DFT results

PET-OMAD-S (machine-learned potential) predicts that Ge5C [P-3m1] has a cell volume V (12 atoms) of 227.2 Å³. r2SCAN+rVV10 gives Na2OsCl6 [R-3] a conventional cell volume (hexagonal axes, 27 atoms) of 634.0 Å³ and a volume per atom of 23.48 Å³. PBEsol gives Hg2Zn3S4Se [R3m] a cell volume (hexagonal axes) of 663.5 Å³ and a number of formula units Z of 3. r2SCAN+rVV10 predicts that WMoSe4 [P3m1] has a volume of the conventional unit cell of 122.1 Å³, a number of formula units Z of 1 and a volume per atom of 20.35 Å³. GAM predicts that CdSc2In [C2/m] has a cell volume (Z = 2) of 183.7 Å³. r²SCAN gives CsTlSe2 [I4/mcm] a conventional cell volume (Z = 4) of 558.4 Å³. MACE-MPA-0 (machine-learned potential) gives Ni8GeSi7 [Pm] a conventional cell volume (16 atoms) of 196.4 Å³. r²SCAN gives NbNiSi [Pnma] a conventional cell volume of 160.7 Å³ and a number of formula units Z of 4. r²SCAN predicts that Ta5W [P-3m1] has a volume of the conventional unit cell of 106.0 Å³ and a number of atoms in the cell of 6. r²SCAN gives KBaSr4Ti4V2N12 [P4mm] a cell volume (24 atoms) of 349.2 Å³. LDA predicts that MgSiN2 [P-6m2] has a cell volume (4 atoms) of 50.04 Å³ and a volume per atom of 12.51 Å³. r2SCAN+rVV10 predicts that Ga15P5Se11 [Cm] has a unit cell volume (Z = 2) of 1426 Å³.